## amorphous Sb35Ge17Se48
r²SCAN+rVV10 results
remark: a learned potential made the glass
site-averaged Ge Born charge: 2.13 e
site-averaged Sb Born charge: 1.77 e
site-averaged Se Born charge: -2.07 e

## Sb42Te58 glass
r²SCAN+rVV10 results
remark: a learned potential made the glass
site-averaged Sb Born charge: 3.18 e
site-averaged Te Born charge: -2.30 e

## amorphous Sn58Zn27W15 oxide
r²SCAN+rVV10 results
remark: a learned potential made the glass
site-averaged O Born charge: -2.08 e
site-averaged Sn Born charge: 4.18 e
site-averaged W Born charge: 5.80 e
site-averaged Zn Born charge: 2.28 e

## 34.6Al2O3·22.8Nb2O5·42.5HfO2 glass
r²SCAN+rVV10 results
remark: a learned potential made the glass
site-averaged Al Born charge: 3.07 e
site-averaged Hf Born charge: 4.93 e
site-averaged Nb Born charge: 5.53 e
site-averaged O Born charge: -2.22 e

## As6Se94 glass
r²SCAN+rVV10 results
remark: a learned potential made the glass
site-averaged As Born charge: 1.53 e
site-averaged Se Born charge: -0.10 e

## 54.8SnO2·14.3In2O3·26.2GeO2·4.8Al2O3 glass
r²SCAN+rVV10 results
remark: a learned potential made the glass
site-averaged Al Born charge: 2.89 e
site-averaged Ge Born charge: 3.52 e
site-averaged In Born charge: 3.37 e
site-averaged O Born charge: -2.00 e
site-averaged Sn Born charge: 4.04 e

## Ge50As17Te9Se24 glass
r²SCAN+rVV10 results
remark: a learned potential made the glass
site-averaged As Born charge: -0.79 e
site-averaged Ge Born charge: 1.63 e
site-averaged Se Born charge: -2.11 e
site-averaged Te Born charge: -1.95 e

## (SnO2)0.773(In2O3)0.178(Ga2O3)0.049 glass
r²SCAN+rVV10 results
remark: a learned potential made the glass
site-averaged Ga Born charge: 3.06 e
site-averaged In Born charge: 3.39 e
site-averaged O Born charge: -2.10 e
site-averaged Sn Born charge: 4.10 e

## Si0.82Zr0.18O0.494N1.004 glass
r²SCAN+rVV10 results
remark: a learned potential made the glass
site-averaged N Born charge: -2.52 e
site-averaged O Born charge: -2.15 e
site-averaged Si Born charge: 3.36 e
site-averaged Zr Born charge: 4.62 e

## amorphous As19Ge6Se75
r²SCAN+rVV10 results
remark: a learned potential made the glass
site-averaged As Born charge: 1.68 e
site-averaged Ge Born charge: 2.52 e
site-averaged Se Born charge: -0.63 e

## amorphous Al50B50 oxide
r²SCAN+rVV10 results
remark: a learned potential made the glass
site-averaged Al Born charge: 2.80 e
site-averaged B Born charge: 2.21 e
site-averaged O Born charge: -1.67 e

## an amorphous solid of 57.5% SiO2, 18.3% CaO, 9.9% MgO, 11.0% Na2O, 3.3% Li2O by moles
r²SCAN+rVV10 results
remark: a learned potential made the glass
site-averaged Ca Born charge: 2.27 e
site-averaged Li Born charge: 1.03 e
site-averaged Mg Born charge: 1.97 e
site-averaged Na Born charge: 1.08 e
site-averaged O Born charge: -1.67 e
site-averaged Si Born charge: 2.99 e

## 43.9Al2O3·24.5MgO·20.1GeO2·11.5SiO2 glass
r²SCAN+rVV10 results
remark: a learned potential made the glass
site-averaged Al Born charge: 2.75 e
site-averaged Ge Born charge: 3.23 e
site-averaged Mg Born charge: 2.07 e
site-averaged O Born charge: -1.80 e
site-averaged Si Born charge: 3.22 e

## Si29C38H33 glass (at.%, ρ = 2.379 g/cm³)
r²SCAN+rVV10 results
remark: a learned potential made the glass
site-averaged C Born charge: -1.85 e
site-averaged H Born charge: -0.09 e
site-averaged Si Born charge: 2.47 e

## 51.5Al2O3·33.3MgO·15.2SiO2 glass
r²SCAN+rVV10 results
remark: a learned potential made the glass
site-averaged Al Born charge: 2.71 e
site-averaged Mg Born charge: 2.03 e
site-averaged O Born charge: -1.81 e
site-averaged Si Born charge: 3.10 e

## Si50Te50 glass
r²SCAN+rVV10 results
remark: a learned potential made the glass
site-averaged Si Born charge: 1.02 e
site-averaged Te Born charge: -1.02 e

## As7Se24S69 glass
r²SCAN+rVV10 results
remark: a learned potential made the glass
site-averaged As Born charge: 1.51 e
site-averaged S Born charge: -0.18 e
site-averaged Se Born charge: 0.07 e

## Ge21Sb10Te9Se60 glass
r²SCAN+rVV10 results
remark: a learned potential made the glass
site-averaged Ge Born charge: 2.45 e
site-averaged Sb Born charge: 2.67 e
site-averaged Se Born charge: -1.33 e
site-averaged Te Born charge: 0.38 e

## amorphous Hf44Y31Al25 oxide
r²SCAN+rVV10 results
remark: a learned potential made the glass
site-averaged Al Born charge: 2.89 e
site-averaged Hf Born charge: 4.71 e
site-averaged O Born charge: -2.31 e
site-averaged Y Born charge: 3.82 e

## 73ZrO2·19HfO2·8SiO2 glass
r²SCAN+rVV10 results
remark: a learned potential made the glass
site-averaged Hf Born charge: 5.00 e
site-averaged O Born charge: -2.51 e
site-averaged Si Born charge: 3.68 e
site-averaged Zr Born charge: 5.16 e